[DFT (PBEsol)] CaCo3CuB (calcium cobalt copper boride) (P6/mmm): net magnetic moment μ = 0.41 Bohr magnetons per atom
[DFT (r2SCAN)] Fe-Rh-Al compound Fe3RhAl4 (P4/mmm): net magnetic moment μ = 0.00 Bohr magnetons per atom
[DFT (LDA)] Mn-Pt-Ni-Al compound MnPtNiAl (F-43m), under 4 GPa pressure: net magnetic moment μ = 0.99 Bohr magnetons per atom
[HISS] L12 Ni3Ga: net magnetic moment μ = 0.32 Bohr magnetons per atom; vs experiment: Ni3Ga (Pm-3m): saturation moment per atom 0.122 μB (doped with 1 at.% Fe; printed per Fe atom, magnetization)
[r²SCAN+rVV10] CsZnIn2As3 (cesium zinc indium arsenide) (P4_2/mmc): net magnetic moment μ = 0.00 Bohr magnetons per atom
[r²SCAN+U] Ti5NbO12 (titanium niobium oxide) (C2/m): net magnetic moment μ = 0.06 Bohr magnetons per atom
[DFT (PBEsol)] CuFeBr2I2 (P1): net magnetic moment μ = 0.00 Bohr magnetons per atom
[r²SCAN+rVV10] NpI4Cl (I4/m): net magnetic moment μ = 0.00 Bohr magnetons per atom
[DFT (r2SCAN)] Eu2ZnP2 (europium zinc phosphide) (Cmc2_1): net magnetic moment μ = 2.80 Bohr magnetons per atom
[DFT (r2SCAN)] Mo-Ir-Co compound MoIr2Co (Amm2): net magnetic moment μ = 0.33 Bohr magnetons per atom
[mBEEF] Ba2Ag2CoO2Se2 (I4/mmm): net magnetic moment μ = 0.30 Bohr magnetons per atom
[DFT (r2SCAN)] holmium monosulfide (HoS) (Fm-3m) (remark: 4f moments left out): net magnetic moment μ = 0.00 Bohr magnetons per atom
[r²SCAN+rVV10] NaLiPaTe3 (sodium lithium protactinium telluride) (Cmcm): net magnetic moment μ = 0.00 Bohr magnetons per atom
[revTPSS] neodymium orthoferrite perovskite (remark: in its own antiferromagnetic order; 4f moments left out): net magnetic moment μ = 0.00 Bohr magnetons per atom
[DFT (r2SCAN)] MnTa4S8 (P63/mmc): net magnetic moment μ = 0.30 Bohr magnetons per atom
[DFT (LDA)] manganese aluminum (MnAl) (Pm-3m): net magnetic moment μ = 0.88 Bohr magnetons per atom
[DFT (r2SCAN)] Fe-Ni-Sn compound Fe4Ni15Sn (P4/mmm): net magnetic moment μ = 1.11 Bohr magnetons per atom
[DFT (r2SCAN)] LiSiBO4 (I-4): net magnetic moment μ = 0.00 Bohr magnetons per atom
[DFT (r2SCAN)] alpha-SnS (Pnma): net magnetic moment μ = 0.00 Bohr magnetons per atom
[DFT (r2SCAN)] La3Ni4P4 (lanthanum nickel phosphide) (Immm): net magnetic moment μ = 0.00 Bohr magnetons per atom
[r²SCAN+rVV10] ScAl3C3 (scandium aluminum carbide) (P6_3/mmc): net magnetic moment μ = 0.00 Bohr magnetons per atom
[DFT (r2SCAN)] Zr2Ti2C3 (zirconium titanium carbide) (C2/m): net magnetic moment μ = 0.00 Bohr magnetons per atom
[DFT (PBEsol)] Fe-Al compound Fe2Al, (0001) film, ~10 Å thick ({111} of the parent cubic lattice), outermost Fe replaced by Co: net magnetic moment μ = 1.22 Bohr magnetons per atom
[optB88-vdW] Mn-Ag compound MnAg2 (P4/nmm) (remark: not the ground state): net magnetic moment μ = 1.13 Bohr magnetons per atom